* ZrGeSb (P4/nmm): PET-MAD-S 1.6 (machine-learned potential) cell volume V 127.4 Å³, number of formula units Z 2
* hcp yttrium (P6$_3$/mmc): DFT-r2SCAN unit cell volume (2 atoms) 67.02 Å³, volume per atom 33.51 Å³
* PdSnTe (Pca21): r2SCAN+rVV10 volume of the conventional unit cell (12 atoms) 279.2 Å³
* Al$_2$GaN$_3$ (Cmc2$_1$): DFT-r2SCAN cell volume 257.3 Å³, number of atoms in the cell 24, volume per atom 10.72 Å³
* Sn$_2$Ga$_2$Ca$_3$SiO$_{12}$ (I4$_1$/acd): DFT-r2SCAN cell volume V 1941 Å³, number of atoms in the cell 160
* Tl2Zr4N3 (R-3m): DFT-r2SCAN volume of the conventional unit cell (hexagonal axes, 27 atoms) 438.2 Å³, volume per atom 16.23 Å³
* Sn$_7$InAu$_4$Pd$_2$ (P1): PET-OMAD-S (machine-learned potential) unit cell volume 314.3 Å³, number of atoms in the cell 14
* Sn$_2$CoSrGe (I4mm): PET-OMat-S (machine-learned potential) unit cell volume 230.0 Å³, number of formula units Z 2